{"formula": "Mg2PdH4 (magnesium palladium hydride)", "sg": "Pnma", "case": "spin-restricted", "xc": "r2SCAN", "enthalpy of formation [eV/atom]": -0.23}
{"formula": "TlAs3O8", "sg": "C2/c", "xc": "HSE06", "enthalpy of formation [eV/atom]": -1.16}
{"formula": "Pb2GeTe4", "sg": "P2_1/m", "xc": "PBEsol", "enthalpy of formation [eV/atom]": -0.14}
{"formula": "CaNi35Zn22Ge6 (calcium nickel zinc germanide)", "sg": "Cmmm", "xc": "r2SCAN", "enthalpy of formation [eV/atom]": -0.20}
{"formula": "HoNi10Si2", "sg": "P4/nmm", "xc": "r2SCAN", "enthalpy of formation [eV/atom]": -0.42}
{"formula": "Ta3Cu intermetallic", "sg": "Cmmm", "xc": "HSE06", "remark": "doubtful: it includes the strain energy of another functional's geometry", "enthalpy of formation [eV/atom]": 0.09}
{"formula": "Lu2Hf2O5Se2", "sg": "I4/mmm", "xc": "vdW-DF-C09", "remark": "doubtful: it includes the strain energy of another functional's geometry", "enthalpy of formation [eV/atom]": -3.18}
{"formula": "Sr2Pd4Zn5", "sg": "Fmmm", "xc": "r2SCAN", "enthalpy of formation [eV/atom]": -0.56}
{"formula": "TiMnPt2 intermetallic", "sg": "P4/mmm", "xc": "SCAN+rVV10", "remark": "doubtful", "enthalpy of formation [eV/atom]": -1.03}
{"formula": "Pb4CdTeSe4", "sg": "I4/m", "xc": "TM", "remark": "doubtful: it includes the strain energy of another functional's geometry", "enthalpy of formation [eV/atom]": -0.49}
{"formula": "CuCdAlTe3 (copper cadmium aluminum telluride)", "sg": "Cm", "xc": "HSEsol", "enthalpy of formation [eV/atom]": -0.49}
{"formula": "Hf2BAs", "sg": "Cmcm", "xc": "HSE06", "enthalpy of formation [eV/atom]": -0.83}
{"formula": "CaHg2 intermetallic", "sg": "Imma", "xc": "r2SCAN", "remark": "doubtful", "enthalpy of formation [eV/atom]": -0.53, "lab value": "CaHg2 (phase not stated): formation enthalpy = -169 kJ/mol (298 K, Knudsen effusion mass spectrometry)"}
{"formula": "Y5Ni9Ga3 intermetallic", "sg": "P3m1", "xc": "r2SCAN", "enthalpy of formation [eV/atom]": -0.42}
{"formula": "Ti6ON", "sg": "P-31c", "xc": "r2SCAN", "enthalpy of formation [eV/atom]": -1.30}
{"formula": "TaNbRh2Sn2", "sg": "Pm", "xc": "r2SCAN", "enthalpy of formation [eV/atom]": -0.55}
{"formula": "Pr3Mg2Zn9 intermetallic", "sg": "Immm", "xc": "r2SCAN+rVV10", "enthalpy of formation [eV/atom]": -0.34}
{"formula": "cobalt monosulfide", "sg": "P6_3/m", "xc": "r2SCAN", "enthalpy of formation [eV/atom]": -0.38, "lab value": "CoS (phase not stated): formation enthalpy = -20 kcal/mol, or -0.434 eV/atom (precipitated)"}
{"formula": "CdSnTe2 (cadmium tin telluride)", "sg": "R-3m", "xc": "r2SCAN", "enthalpy of formation [eV/atom]": -0.34}
{"formula": "Ir2Cu", "sg": "P-3m1", "xc": "r2SCAN", "enthalpy of formation [eV/atom]": 0.06}
{"formula": "SrCaN12 (strontium calcium nitride)", "sg": "F222", "xc": "PBEsol", "enthalpy of formation [eV/atom]": -0.25}
{"formula": "MnRu2Li intermetallic", "sg": "Fm-3m", "xc": "MS-B86bl", "remark": "not the ground state; doubtful", "enthalpy of formation [eV/atom]": 0.20}
{"formula": "Ho2Cu2In intermetallic", "sg": "P4/mbm", "xc": "r2SCAN", "enthalpy of formation [eV/atom]": -0.46}
{"formula": "Y8Ge3Se4S", "sg": "R-3m", "xc": "r2SCAN", "enthalpy of formation [eV/atom]": -1.79}
{"formula": "Y2SSe2", "sg": "C2/m", "xc": "AM05", "enthalpy of formation [eV/atom]": -2.02}
{"formula": "NaLaSn3Te5", "sg": "R3m", "xc": "HSE06+D3", "enthalpy of formation [eV/atom]": -0.80}
{"formula": "silver pyrotungstate", "sg": "Cmc2_1", "xc": "HSE06", "enthalpy of formation [eV/atom]": -1.54}
{"formula": "AlB2-type MnB2", "sg": "P6/mmm", "xc": "r2SCAN", "enthalpy of formation [eV/atom]": -0.34, "lab value": "formation enthalpy = -94.1 kJ/mol (hexagonal, 298.15 K)"}
{"formula": "MgGe2Se5", "sg": "P2221", "xc": "r2SCAN+rVV10", "enthalpy of formation [eV/atom]": -0.58}
{"formula": "ullmannite-type BiIrSe", "xc": "r2SCAN", "enthalpy of formation [eV/atom]": -0.32}
{"formula": "Na2CdGe2S6", "sg": "Cc", "xc": "BEEF-vdW", "enthalpy of formation [eV/atom]": -0.71}
{"formula": "LaOSe", "sg": "Cmce", "xc": "r2SCAN+rVV10", "enthalpy of formation [eV/atom]": -2.87}